Computed values

r2SCAN meta-GGA predicts that Sc2RuGa (P4/mmm) has a field gradient Vzz (Sc) of -0.13 ×10²¹ V/m², a field gradient's asymmetry (Sc) of 0.00, a quadrupole coupling size (Sc) of 0.707 MHz, a highest NQR line (Sc) of 0.152 MHz, a field gradient Vzz (Ru) of 6.19 ×10²¹ V/m² and a field gradient's asymmetry (Ru) of 0.00.